* triclinic C₁₆H₂₀N₄O₄ in P1̄, triclinic: r²SCAN+rVV10 K/G 2.95, longitudinal elastic wave velocity (vl) 3.83 km/s, shear wave velocity 1.85 km/s, mean sound velocity vm 2.08 km/s, ΘD 297 K, amorphous limit of the lattice thermal conductivity 0.97 W m-1 K-1
* Y2HfIr4Ga3 in P-4m2: r²SCAN (remark: metallic, and in good metals electrons carry most of the heat) K/G 5.04, longitudinal elastic wave velocity (vl) 3.95 km/s, shear wave velocity 1.56 km/s, mean sound velocity vm 1.77 km/s, ΘD 199 K, amorphous limit of the lattice thermal conductivity 0.56 W m-1 K-1
* hexagonal Ba₄RhCu₂Zn intermetallic in P6̄m2, hexagonal: r²SCAN+rVV10 (remark: metallic, and in good metals electrons carry most of the heat) K/G 3.56, longitudinal elastic wave velocity (vl) 2.32 km/s, shear wave velocity 1.05 km/s, mean sound velocity vm 1.18 km/s, ΘD 107 K, amorphous limit of the lattice thermal conductivity 0.23 W m-1 K-1
* tetragonal Ni₅GeAs in P4/mmm, tetragonal: r²SCAN (remark: metallic, and in good metals electrons carry most of the heat) K/G 2.98, longitudinal elastic wave velocity (vl) 5.63 km/s, shear wave velocity 2.71 km/s, mean sound velocity vm 3.05 km/s, ΘD 397 K, amorphous limit of the lattice thermal conductivity 1.2 W m-1 K-1
* orthorhombic Fe₄Ni intermetallic in Fmmm, orthorhombic: r²SCAN (remark: metallic, and in good metals electrons carry most of the heat) K/G 3.31, longitudinal elastic wave velocity (vl) 5.59 km/s, shear wave velocity 2.59 km/s, mean sound velocity vm 2.92 km/s, ΘD 385 K, amorphous limit of the lattice thermal conductivity 1.2 W m-1 K-1
* orthorhombic Y₅ON₄ in Immm, orthorhombic: r²SCAN (remark: metallic, and in good metals electrons carry most of the heat) K/G 1.37, longitudinal elastic wave velocity (vl) 7.47 km/s, shear wave velocity 4.55 km/s, mean sound velocity vm 5.02 km/s, ΘD 614 K, amorphous limit of the lattice thermal conductivity 1.6 W m-1 K-1
* monoclinic Sr₂Ag₂In intermetallic in C2/c, monoclinic: r²SCAN (remark: metallic, and in good metals electrons carry most of the heat) K/G 2.43, longitudinal elastic wave velocity (vl) 3.23 km/s, shear wave velocity 1.67 km/s, mean sound velocity vm 1.86 km/s, ΘD 182 K, amorphous limit of the lattice thermal conductivity 0.39 W m-1 K-1
* Mn3CoAs2 in P-4m2: r²SCAN (remark: metallic, and in good metals electrons carry most of the heat) K/G 1.95, longitudinal elastic wave velocity (vl) 4.76 km/s, shear wave velocity 2.63 km/s, mean sound velocity vm 2.93 km/s, ΘD 354 K, amorphous limit of the lattice thermal conductivity 0.92 W m-1 K-1
* Ag2Zn4Al3 in C2/m: r²SCAN (remark: metallic, and in good metals electrons carry most of the heat) K/G 3.22, longitudinal elastic wave velocity (vl) 4.41 km/s, shear wave velocity 2.07 km/s, mean sound velocity vm 2.33 km/s, ΘD 276 K, amorphous limit of the lattice thermal conductivity 0.76 W m-1 K-1
* PbB5O7F3 in Cmc21: r²SCAN K/G 1.34, longitudinal elastic wave velocity (vl) 4.34 km/s, shear wave velocity 2.66 km/s, mean sound velocity vm 2.93 km/s, ΘD 391 K, amorphous limit of the lattice thermal conductivity 1.1 W m-1 K-1
* SbP2O6F2 in P-3: r²SCAN+rVV10 K/G 1.31, longitudinal elastic wave velocity (vl) 3.92 km/s, shear wave velocity 2.41 km/s, mean sound velocity vm 2.66 km/s, ΘD 331 K, amorphous limit of the lattice thermal conductivity 0.85 W m-1 K-1
* tetragonal La₂MgPd₃Sn₄ intermetallic in P4̄m2, tetragonal: r²SCAN (remark: metallic, and in good metals electrons carry most of the heat) K/G 2.83, longitudinal elastic wave velocity (vl) 4.06 km/s, shear wave velocity 1.99 km/s, mean sound velocity vm 2.23 km/s, ΘD 233 K, amorphous limit of the lattice thermal conductivity 0.55 W m-1 K-1